Computed values

r²SCAN run on Sc₂Co₂O₇ (space group Fd3̄m) (remark: the magnetic order is undecided) finished: net moment per formula unit = 0.00 μB
GGA-PBEsol run on Cr₂BaAs₂ (space group I4/mmm) (remark: not the ground state) finished: net moment per formula unit = 4.08 μB
r²SCAN run on PtGeS (space group Pmn2₁) finished: net moment per formula unit = 0.00 μB
SCAN run on VTiS₂Te₂ (space group P6̄m2) (remark: another spin order may be lower) finished: net moment per formula unit = 1.29 μB
r²SCAN run on Be₈Ni₃B (space group R3m) finished: net moment per formula unit = 0.00 μB
r²SCAN run on ullmannite-type IrBiS finished: net moment per formula unit = 0.00 μB
GGA-PBEsol run on ZnCoOSe (space group P3m1) (remark: another spin order may be lower) finished: net moment per formula unit = 2.80 μB
r²SCAN+D4 run on metaarsenous acid (space group P2₁) finished: net moment per formula unit = 0.00 μB
r²SCAN run on CaFeMo2O8 (space group I-4) finished: net moment per formula unit = 0.00 μB
r²SCAN run on Li2PdO3 (space group C2/m) finished: net moment per formula unit = 0.00 μB
r²SCAN run on NiMnAgF₆ (space group P4₂nm) (remark: another spin order may be lower) finished: net moment per formula unit = 6.01 μB
r²SCAN run on ReIr7 (space group Fm-3m) finished: net moment per formula unit = 0.00 μB
r²SCAN run on Ti5In6 (space group Immm) finished: net moment per formula unit = 0.00 μB
HSE run on Be2HBO3F2 (space group P1) finished: net moment per formula unit = 0.00 μB
r²SCAN+rVV10 run on SiAs₂Se₇ (space group P2₁/c) finished: net moment per formula unit = 0.00 μB
SCAN run on UAs2 (space group P4/nmm) (remark: in its own antiferromagnetic order) finished: net moment per formula unit = 0.00 μB
r²SCAN+rVV10 run on Cd₂Ba₃Sb₄ (space group C2/m) finished: net moment per formula unit = 0.00 μB
PBEsol+SOC run on Ni₅Co (space group P4/mmm) finished: net moment per formula unit = 4.67 μB
r²SCAN+rVV10 run on Zr₅SiBi₃ (space group P6₃/mcm) finished: net moment per formula unit = 0.00 μB
GGA-PBE run on Cs2BrCl (space group Cmmm) finished: net moment per formula unit = 0.00 μB
r²SCAN+U run on Co₄La₄O₁₁ (space group Pm) finished: net moment per formula unit = 0.00 μB
r²SCAN+rVV10 run on rock-salt NbC (space group Fm-3m) finished: net moment per formula unit = 0.00 μB
r²SCAN run on FeIr3 (space group Pm-3m) finished: net moment per formula unit = 0.00 μB
PBE+U run on Co₃CaCs₄F₁₂ (space group P1) (remark: another spin order may be lower) finished: net moment per formula unit = 3.0 μB
r²SCAN run on TiCu2 (space group P63/mmc) (remark: another spin order may be lower) finished: net moment per formula unit = 1.69 μB
r²SCAN+rVV10 run on TlGe₂I₅ (space group I4/mcm) finished: net moment per formula unit = 0.00 μB
r²SCAN+rVV10 run on rubidium pentafluoroaluminate (space group P4/mmm) finished: net moment per formula unit = 0.00 μB
r²SCAN+rVV10 run on Zn2MnWS6 (space group C2/m) finished: net moment per formula unit = 0.44 μB
r²SCAN run on VNiO₄ (space group C2/m) (remark: the magnetic order is undecided) finished: net moment per formula unit = 1.00 μB
r²SCAN run on Pb₂Li₅ (space group R3̄m) finished: net moment per formula unit = 0.00 μB
r²SCAN run on Ac3Th5O14 (space group R-3m) (remark: the magnetic order is undecided) finished: net moment per formula unit = 0.99 μB
r²SCAN run on MnLiTe₂ (space group P3m1) (remark: the magnetic order is undecided) finished: net moment per formula unit = 4.1 μB